Calculated properties

Compound  Symmetry  Functional  Result
LiPbN  P63mc  r²SCAN  unit cell volume 102.8 Å³; number of atoms in the cell 6
PtTe  R3̄m, no. 166  PBE+D3(BJ)  unit cell volume (hexagonal axes) 266.1 Å³; number of formula units Z 6